First-principles data

crystal  space group  system  theory  result
Mg-Cu compound Mg5Cu  P4/mmm, no. 123  -  r2SCAN  states at the Fermi level 0.36 per eV per atom
KGeON  Pca2_1, no. 29  at 300 K  r2SCAN  lattice thermal conductivity 4.1 W/(m K); isotopically pure lattice thermal conductivity 4.2 W/(m K); lattice thermal conductivity in 100 nm grains 2.8 W/(m K); lattice thermal diffusivity 2.0 mm²/s; isochoric heat capacity 2.10 MJ/(m³ K); heat capacity weighted anharmonic linewidth percent of frequency 2.1
magnesium gallium silicide (MgGaSi)  Pnma, no. 62  -  r2SCAN  reflectance (450 nm) 69 %; reflectance (550 nm) 61 %; reflectance (633 nm) 62 %; reflectance (650 nm) 63 %
interface between TiSi2 and ZnO(000-1)  -  -  r2SCAN  interface energy -1.21 J/m²